Ca2Ag6AlGa3 [P-6m2] was studied in PET-OMat-S (machine-learned potential), where its unit cell volume equals 245.2 Å³, its number of formula units Z equals 1 and its volume per atom equals 20.43 Å³.
V2WMo2 [R-3m] was studied in r²SCAN+rVV10, where its unit cell volume (hexagonal axes) equals 218.3 Å³ and its number of atoms in the cell equals 15.
Within PET-OMat-S (machine-learned potential), YPt2Si2 [I4/mmm] is found to have a unit cell volume of 172.8 Å³ and a number of formula units Z of 2.
Within r²SCAN, YScGeO5 [C2/c] is found to have a unit cell volume (32 atoms) of 404.5 Å³ and a volume per atom of 12.64 Å³.
TbPtAl [Pnma] was studied in r²SCAN, where its unit cell volume equals 235.8 Å³ and its number of atoms in the cell equals 12.
fergusonite LaNbO4 [C2/c] was studied in MACE-MPA-0 (machine-learned potential), where its unit cell volume equals 346.0 Å³ and its number of atoms in the cell equals 24.
Within mBEEF, Al5N2As3 [Imm2] is found to have a unit cell volume of 334.6 Å³ and a number of formula units Z of 2.
CdPtAgAu5 [Immm] was studied in PET-OMAD-S (machine-learned potential), where its unit cell volume equals 269.1 Å³ and its number of formula units Z equals 2.
Within BEEF-vdW, VMoPd10 [C2/m] is found to have a unit cell volume (Z = 2) of 371.0 Å³.
Within PET-MAD-S 1.6 (machine-learned potential), VMo2N3 [R32] is found to have a unit cell volume (hexagonal axes) of 172.7 Å³ and a number of formula units Z of 3.
Within PBE+D3(BJ), SnVS4 [P-3m1] is found to have a unit cell volume of 227.7 Å³, a number of atoms in the cell of 12 and a volume per atom of 18.98 Å³.
Ti2Zn3Si [P4mm] was studied in r²SCAN, where its unit cell volume (Z = 1) equals 89.46 Å³ and its volume per atom equals 14.91 Å³.
Within r²SCAN, Pd7In [I4/mmm] is found to have a unit cell volume (16 atoms) of 246.7 Å³.
Within SevenNet-0 (machine-learned potential), ordered In0.5Ga0.5AlO3 [R3] is found to have a unit cell volume (hexagonal axes) of 299.4 Å³ and a number of atoms in the cell of 30.
ZrSiO4 [Cmmm] was studied in vdW-DF3-opt1, where its unit cell volume (Z = 2) equals 124.3 Å³.
Within CHGNet 0.3.0 (machine-learned potential), H-LaBO3 [P21/m] is found to have a unit cell volume of 131.2 Å³ and a number of formula units Z of 2.
Within r²SCAN, Ti4Ta2Ge5 [Ibam] is found to have a unit cell volume (Z = 4) of 715.0 Å³.
Within PET-OMAD-S (machine-learned potential), ScTaAlAs [Pmmn] is found to have a unit cell volume (8 atoms) of 150.1 Å³ and a volume per atom of 18.76 Å³.
Within r²SCAN, Ni8Zn6SnGe [C2/m] is found to have a unit cell volume of 777.0 Å³ and a number of atoms in the cell of 64.
In5Al2NAs6 [Imm2] was studied in GGA-PBE, where its unit cell volume equals 721.7 Å³ and its number of atoms in the cell equals 28.
Within r²SCAN, NaZnPO4 [P21/c] is found to have a unit cell volume (28 atoms) of 334.3 Å³.
Within GGA-PBE, Zn6SSe4Te [P3m1] is found to have a unit cell volume of 287.4 Å³ and a number of atoms in the cell of 12.
Within r²SCAN+rVV10, BaPbTa2Se6 [P4/mmm] is found to have a unit cell volume of 258.3 Å³, a number of atoms in the cell of 10 and a volume per atom of 25.83 Å³.
Within r²SCAN, LaAu2F8 [I422] is found to have a unit cell volume of 365.6 Å³ and a number of formula units Z of 2.